r2SCAN run on Ni₃Zr₂Hf (P4/mmm) finished: unit cell volume = 96.68 Å³, number of atoms in the cell = 6, volume per atom = 16.11 Å³
LAK run on CuRh₂Hf (P4/mmm) finished: cell volume (Z = 1) = 61.04 Å³
BEEF-vdW run on WCaO₄ (I4₁/a) finished: unit cell volume (24 atoms) = 331.4 Å³
MACE-MPA-0 (machine-learned potential) run on ε-FeSi finished: unit cell volume = 85.96 Å³, number of atoms in the cell = 8
MACE-MPA-0 (machine-learned potential) run on NbYPb₂O₆ (Fm3̄m) finished: cell volume V = 606.4 Å³, number of formula units Z = 4, volume per atom = 15.16 Å³
PBEsol run on AlIn₃Mg₂O₈ (R3̄m) finished: unit-cell volume (hexagonal axes, 42 atoms) = 504.2 Å³
r2SCAN run on Al₄CuPd (P4/mmm) finished: unit-cell volume = 98.58 Å³, number of atoms in the cell = 6
r2SCAN run on AlMo₂Nb (P4₂/mmc) finished: cell volume V (Z = 2) = 126.7 Å³
r2SCAN run on SnCoSi₂ (P3̄m1) finished: volume of the conventional unit cell (80 atoms) = 1296 Å³
PET-MAD-S 1.6+D3(BJ) (machine-learned potential) run on SnCs₂Cl₅I (I4mm) finished: unit cell volume = 598.4 Å³, number of atoms in the cell = 18, volume per atom = 33.24 Å³
MS0 run on AlGaNiZn (P4mm) finished: cell volume (4 atoms) = 53.54 Å³, volume per atom = 13.38 Å³
r²SCAN+D4 run on Ir₄Zr₂Li₃Te₁₂ (P3̄m1) finished: unit-cell volume = 1022 Å³, number of formula units Z = 2
PBE run on Sc₂CaGe₂ (P4mm) finished: unit cell volume (5 atoms) = 152.5 Å³
r²SCAN+rVV10 run on Sc₄Na₂S₅ (P3̄m1) finished: volume of the unit cell (Z = 1) = 222.6 Å³
r2SCAN run on Pd2AuCu4 (Cmcm) finished: unit cell volume (28 atoms) = 373.9 Å³, volume per atom = 13.35 Å³
r²SCAN+U run on CuCsF₄ (C2/c) finished: cell volume V (24 atoms) = 404.2 Å³
SevenNet-0 (machine-learned potential) run on RuO2 (P42/mnm) finished: conventional cell volume (6 atoms) = 64.81 Å³, volume per atom = 10.80 Å³
N12 run on CdNi₄Sc (F4̄3m) finished: conventional cell volume = 313.9 Å³, number of formula units Z = 4
GFN1-xTB (tight binding) run on ordered AlP₀.₄As₀.₆ (R3m) finished: unit cell volume (hexagonal axes, 30 atoms) = 644.7 Å³
LDA run on Hf₂S (P6₃/mmc) finished: unit cell volume (Z = 2) = 110.5 Å³
HSE06 run on CaPb2SnTe3S (Pm) finished: unit cell volume (Z = 1) = 256.6 Å³
r2SCAN run on GdFeO3-type RhBiO₃ finished: unit-cell volume (Z = 4) = 243.4 Å³
PET-OMat-S (machine-learned potential) run on CoNbGe (Pnma) finished: unit cell volume = 171.3 Å³, number of atoms in the cell = 12
LDA run on Sn2Sb2O5 (P-3m1) finished: cell volume (Z = 1) = 138.3 Å³